At the r²SCAN+rVV10 level, MgHTe in C2/m shows a unit cell volume of 307.9 Å³ and a number of formula units Z of 4.
At the DFT-r2SCAN level, Sc6TeSe5 in C2/m shows a unit cell volume (Z = 2) of 509.5 Å³ and a volume per atom of 21.23 Å³.
At the revPBE level, Ni₃AgCu₂Sn₂ in Pmm2 shows a unit cell volume (8 atoms) of 118.3 Å³.
According to r²SCAN+U, Y₃MoO₇ in C222₁ has a unit cell volume (44 atoms) of 575.5 Å³.
According to DFT-PBE, FeCoGa in P63/mmc has a unit cell volume (6 atoms) of 72.90 Å³ and a volume per atom of 12.15 Å³.
At the PET-OMAD-S (machine-learned potential) level, CsLiTe in P6̄m2 shows a unit cell volume of 108.2 Å³ and a number of formula units Z of 1.
According to DFT-PBEsol, Z-phase TaCrN has a unit cell volume of 65.21 Å³ and a number of formula units Z of 2.
According to DFT-r2SCAN, NbFeAs in F4̄3m has a unit cell volume (Z = 4) of 181.7 Å³.